| crystal | symmetry | case | theory | remark | result | experiment |
|---|---|---|---|---|---|---|
| B2 NiMn | - | - | PBEsol | - | reflectance at 589 nm 47.92 %; refractive index at 589 nm 3.340; extinction coefficient at 589 nm 2.611; refractive index at 193 nm 1.014; extinction coefficient at 193 nm 1.522 | - |
| LiAlSnO$_4$ | Imma | - | r2SCAN shifted to the HSE06 gap | - | refractive index n$_a$ at 589 nm 1.76; n$_b$(589 nm) 1.81; refractive index n$_c$ at 589 nm 1.80 | - |
| Na2US3 | C2/m | (010) surface, 5.9 Å film | HISS | - | E$_{vac}$ − E$_{CBM}$ 2.99 eV | - |
| KAmHfZrO6 | Cm | - | r²SCAN | - | Hf 5d electron count per atom (filled states) 1.7; occupied Hf 5d band center relative to the valence band maximum -4.05 eV; Zr 4d electron count per atom (filled states) 1.8; occupied Zr 4d band center relative to the valence band maximum -4.00 eV; O 2p electron count per atom (filled states) 4.9; occupied O 2p band center relative to the valence band maximum -3.04 eV | - |
| InGa$_3$Te$_2$S$_2$ | P3m1 | under 6 GPa | r2SCAN+D3(BJ) | - | average volume per atom 23.6 Å³/atom | - |
| MgLu$_2$GeO$_6$ | R3 | +1.2% equibiaxial strain in (0001) | r²SCAN | - | total (electronic + ionic) dielectric constant 14.2 | - |
| La$_6$P$_5$ | C2/m | - | r2SCAN+rVV10 | metallic, and in good metals electrons carry most of the heat | bulk/shear modulus ratio 1.64; longitudinal wave velocity 4.73 km s⁻¹; transverse sound velocity 2.74 km s⁻¹; mean acoustic wave velocity 3.04 km s⁻¹; Debye temperature 293 K; minimum lattice thermal conductivity 0.59 W/m·K | - |
| TlPt$_3$O$_4$ | Fm$\bar{3}$m | - | r2SCAN + SOC | - | hole-band spin splitting 0.00 meV; valence-band spin-splitting strength α$_v$ 0.00 eV Å; conduction band spin-splitting energy 0.00 meV; linear spin-splitting coefficient of the conduction band 0.00 eV Å | - |
| (100) SrScPd$_2$Al surface | I$\bar{4}$m2 | slab thickness = 8.5 Å | HSE06 | - | work function Φ 3.30 eV | - |
| Tl$_2$CdUS$_4$ | P2/m | - | r2SCAN+rVV10 | - | mean Bader basin volume V$_{Bader}$ of Tl 28.9 Å3; mean Bader basin volume V$_{Bader}$ of Cd 17.1 Å3; mean Bader basin volume V$_{Bader}$ of U 19.5 Å3; mean Bader basin volume V$_{Bader}$ of S 26.9 Å3 | - |
| Sc2H2O2SeS | Pm | - | r²SCAN | - | ΔH$_f$ -2.08 eV per atom | - |
| Ti$_3$Co$_2$Pt | P4/mmm | - | r²SCAN | - | reflectance at a wavelength of 450 nm 51 %; reflectance at a wavelength of 550 nm 47 %; reflectance at a wavelength of 633 nm 45 %; reflectance at a wavelength of 650 nm 45 % | - |
| B2 MgAg | Pm-3m | - | HSEsol | - | unit-cell edge length a 3.292 Å | a = 3.32 Å (B2) |
| (H3O)BF4 | P-1 | - | r2SCAN+rVV10 | - | electron density-of-states effective mass 0.61 m_0; effective density of states for electrons at T = 300 K 1.2e+19 per cm³; energy separation to the next conduction band 2.97 eV; hole effective mass m$_p$* 14 m_0; density of states effective mass of holes 18 m_0; 300 K effective density of valence-band states N$_V$ 2e+21 per cm³ | - |
| TiRh$_7$ | Fm$\bar{3}$m | +1% equibiaxial strain in (001) | HSEsol | - | density of states within about 0.2 eV of the Fermi energy 0.804 states/eV per atom; energy relative to the unstrained structure 3.941 meV atom⁻¹; mean in-plane stress (negative in compression) 4.609 GPa | - |
| calcio-olivine (C2S) | - | substitutional nitrogen impurity at the oxygen site, on the 4c site with fractional coordinates (0.41, 0.25, 0.25) | r2SCAN with HSE06 band edges | - | ZPL energy for electron capture by the 0 charge state 3.10 eV; Franck–Condon shift for electron capture at charge 0 1.21 eV; mean phonon energy ħω for electron capture at q = 0 72 meV; lower bound to the Huang-Rhys S factor for electron capture at a centre in charge state 0 16.7; classical energy barrier to non-radiative electron capture by the defect in charge state 0 0.74 eV; emission peak energy for radiative electron capture in charge state 0 1.89 eV | - |
| Y$_4$MgZn$_2$Ga | R$\bar{3}$m | - | r²SCAN | - | mean interband ε″ (800–2500 nm) 16 | - |
| (010) Cd$_2$ZnS$_3$ surface | Imm2 | top layer CdS, then ZnS | r²SCAN | - | change in distance of the outermost S atoms from the slab midplane on relaxation 0.16 Å; change in distance of the outermost Cd atoms from the slab midplane on relaxation -0.47 Å | - |
| inverse spinel magnesium orthostannate | Imma | start: r²SCAN, carriers: electrons | G0W0 from r2SCAN, with spin-orbit coupling where it matters, averaged at 300 K, over all directions | - | mean G₀W₀ electron effective mass 0.33 m_0 | - |
| γ-Ni$_{31}$Si$_{12}$ | - | - | rev-vdW-DF2 | - | magnetic moment per atom 0.00 μ_B/atom | - |
| Ca3Ag2In9 | Immm | - | r²SCAN | - | mean Bader basin volume V$_{Bader}$ of Ca 15.7 Å3; mean Bader basin volume V$_{Bader}$ of Ag 23.6 Å3; mean Bader basin volume V$_{Bader}$ of In 28.3 Å3 | - |
| InAl$_3$P$_2$As$_2$ | R3m | - | DD-PBE0 | - | calculated band-gap energy 1.95 eV | - |
| (10$\bar{1}$7) MgMnGa$_2$O$_6$ surface | R3 | top layer O, then Mg (out of MgGa), O and Mn, from the bulk band edges | r2SCAN+U | - | E$_{vac}$ − E$_{CBM}$ 4.43 eV | - |
| wurtzite ZnSe | P63mc | +5.4% shear strain between [11-20] and [1-100] | SevenNet-0 (machine-learned potential) | - | energy relative to the unstrained structure 4.577 meV atom⁻¹; τ 1.146 GPa | - |
| molybdenum(IV) fluoride | P4$_2$/mnm | - | r2SCAN+U+rVV10 | - | largest on-site spin moment (sphere-integrated) 0.98 μB; relative energy of the lowest-lying non-altermagnetic spin structure (lowest altermagnet taken as zero) -30 meV per magnetic atom | - |
| substitutional As at the Al(001)/Ge(001) interface, on the Ge site | - | 1.55×10¹⁴/cm² | HSE06 | the reference site may not be converged; an idealized interface; the same calculation in r2SCAN failed its lab check | segregation energy relative to bulk germanium -0.91 eV | - |
| LiDyO$_2$ | P2$_1$/c | - | DD-RSH-CAM | 4f levels left out | calculated DD-RSH-CAM minimum direct gap minus fundamental gap 0.00 eV | - |
| ZrTiO4 | P1 | - | r²SCAN | - | elastic tensor component C$_{44}$ 56.3 GPa; elastic tensor component C$_{55}$ 94.9 GPa; elastic tensor component C$_{66}$ 74.4 GPa; elastic tensor component C$_{14}$ 17.8 GPa; elastic tensor component C$_{15}$ -13.3 GPa; elastic tensor component C$_{16}$ 18.3 GPa | - |
| BaMg3Ge2 | C2/m | - | r²SCAN | - | K$_0$ 45 GPa | - |
| BaAlSn$_3$ | Cmcm | - | r²SCAN | - | calculated band-gap energy 0.00 eV | - |
| MgFeP | P4/nmm | - | r²SCAN | - | ΔH$_f$ -0.53 eV per atom | - |
| Sc$_2$CrH$_6$ | Fm$\bar{3}$m | - | r²SCAN | - | E_above_hull 13 meV atom⁻¹; energy of cohesion 3.36 eV per atom; mass per unit volume 3.51 g/cm³ | - |